First-principles data

| formula | symmetry | functional | plasma frequency [eV] | rms Fermi velocity [×10⁵ m/s] | resistivity times mean free path [×10⁻¹⁶ Ω m²] | lowest plasma frequency [eV] | highest plasma frequency [eV] | resistivity times mean free path along best axis [×10⁻¹⁶ Ω m²] |
|---|---|---|---|---|---|---|---|---|
| monoclinic Y$_{3}$NiAu | C2/m, monoclinic | r²SCAN | 2.74 | 2.72 | 19.5 | 2.27 | 3.25 | 15.5 |
| rhombohedral Hf$_{3}$NbAl$_{8}$ | R3m, rhombohedral | r²SCAN | 3.30 | 4.00 | 20.0 | 3.25 | 3.41 | 19.5 |
| tetragonal Sc$_{3}$Ni$_{2}$Au | P4/mmm, tetragonal | r²SCAN | 5.97 | 5.82 | 8.37 | 5.46 | 6.21 | 7.95 |
| LuPd2Ge | Pnma | r²SCAN | 2.54 | 4.01 | 32.5 | 2.18 | 3.12 | 21.9 |
| rhombohedral Ag$_{3}$Zn$_{2}$Ga$_{6}$ | R$\bar{3}$m, rhombohedral | r²SCAN | 7.56 | 10.9 | 9.97 | 5.70 | 8.34 | 8.39 |
| orthorhombic Sc$_{6}$Mn$_{2}$Zn | Immm, orthorhombic | r²SCAN | 1.40 | 1.32 | 36.7 | 1.27 | 1.52 | 32.0 |
| Ag3(AsO4)2 | P-1 | r²SCAN | 1.37 | 2.54 | 70.5 | 0.61 | 1.91 | 40.0 |
| CoNi | Pnma | r²SCAN | 6.71 | 5.31 | 7.37 | 6.59 | 6.85 | 6.95 |
| monoclinic Ni$_{6}$IrZn$_{2}$ | C2/m, monoclinic | r²SCAN | 3.78 | 2.68 | 10.5 | 2.81 | 4.84 | 6.23 |
| orthorhombic AgZnAl$_{14}$ | Amm2, orthorhombic | r²SCAN | 7.65 | 9.87 | 8.84 | 7.25 | 7.98 | 8.39 |
| monoclinic HfTaTe$_{4}$ | P2/m, monoclinic | r²SCAN+rVV10 | 3.55 | 5.60 | 22.7 | 1.04 | 4.34 | 15.5 |
| tetragonal Ca$_{2}$RhPt$_{3}$Sb$_{4}$ | P$\bar{4}$m2, tetragonal | r²SCAN | 3.91 | 4.72 | 16.9 | 3.07 | 4.27 | 13.6 |
| monoclinic Sr$_{3}$Pt$_{2}$Sn$_{4}$ | C2/m, monoclinic | r²SCAN | 2.34 | 4.73 | 44.7 | 1.92 | 2.54 | 36.0 |
| tetragonal Y$_{2}$Pt$_{3}$AgGe$_{4}$ | P$\bar{4}$m2, tetragonal | r²SCAN | 5.12 | 6.76 | 13.3 | 4.23 | 5.50 | 11.5 |
| tetragonal Ba$_{2}$AgRhO$_{6}$ | I4/m, tetragonal | r²SCAN | 2.35 | 3.92 | 36.8 | 0.57 | 2.85 | 25.2 |
| Mn2TiTe4 | C2/m | r²SCAN | 2.16 | 3.68 | 42.0 | 1.97 | 2.42 | 33.7 |